First-principles data

Mg4Co7As6 [Im-3m] | r2SCAN | unscreened plasma energy of free electrons 1.98 eV | lowest plasmon 19.52 eV | sunlight absorbed by an opaque piece 47 % | daylight through a 10 nm film 22 % | mean interband ε2 from 800 to 2500 nm 29
CaZrIr4 [F-43m] | r2SCAN | unscreened plasma energy of free electrons 2.42 eV | lowest plasmon 8.30 eV | plasmonic quality −ε1/ε2 at 633 nm 0.06 | sunlight absorbed by an opaque piece 32 % | daylight through a 10 nm film 9 % | mean interband ε2 from 800 to 2500 nm 68